Compound; Space group; Method; Result
tetragonal Fe-Co-Ni-Al compound Fe2Co2NiAl5; P4/mmm; DFT-r2SCAN; "volume of the unit cell (10 atoms) 119.1 Å³; volume per atom 11.91 Å³"
orthorhombic lanthanum nickel platinum germanide (La3Ni2Pt2Ge4); Immm; DFT-r2SCAN; volume of the unit cell (22 atoms) 446.8 Å³
tetragonal calcium gold antimonide (Ca4Au3Sb); I4/mmm; DFT-r2SCAN; "volume of the unit cell 396.5 Å³; number of formula units Z 2"
hexagonal Zr-Ti-Pt-Bi compound Zr3Ti3PtBi2; P-62m; DFT-PBEsol; "volume of the unit cell 182.0 Å³; number of formula units Z 1; volume per atom 20.22 Å³"
YAgZnAs2; P3m1; r²SCAN+rVV10; "volume of the unit cell 104.1 Å³; number of formula units Z 1"
tetragonal Mn2Co2RhPtAl2; P-4m2; DFT-r2SCAN; volume of the unit cell (Z = 1) 103.2 Å³
tetragonal cadmium tin sulfide (CdSnS2); P4/mmm; MS-PBEl; "volume of the unit cell 90.54 Å³; number of atoms in the cell 4"
YZn2Al3; C2/m; DFT-r2SCAN; volume of the unit cell (24 atoms) 427.9 Å³
tetragonal potassium lanthanum titanium oxide (KLaTi2O6); P4/mmm; DFT-PBEsol; "volume of the unit cell 117.9 Å³; number of formula units Z 1"
orthorhombic CaZnAsI; Pmm2; DFT-PBEsol; "volume of the unit cell 135.6 Å³; number of atoms in the cell 4"
trigonal Mg4Sn2STe5; P3m1; DFT-r2SCAN; "volume of the unit cell 324.6 Å³; number of atoms in the cell 12"
Zr2CuHg; P4/mmm; DFT-r2SCAN; volume of the unit cell (4 atoms) 76.78 Å³